Simulation summary

* CsMgMnSb2 (space group P4_2/mmc): DFT (r2SCAN) total spin moment 4.0 μB/formula unit
* Cu6In (space group P4/nmm): DFT (r2SCAN) total spin moment 0.00 μB/formula unit
* TiNbMnCo (space group F-43m): DFT (r2SCAN) total spin moment 1.1 μB/formula unit
* V2Mn3Al (space group Cmmm): DFT (PBEsol) (remark: doubtful) total spin moment 1.83 μB/formula unit
* PdNb2O6 (space group C2/c): r2SCAN+U+rVV10 total spin moment 0.00 μB/formula unit
* iridium diboride (space group Pmmn): DFT (r2SCAN) total spin moment 0.00 μB/formula unit
* Li8Ti16B40H2Cl (space group R-3m): DFT (r2SCAN) total spin moment 0.00 μB/formula unit
* CaZn2F6 (space group P-31m): r2SCAN+rVV10 total spin moment 0.00 μB/formula unit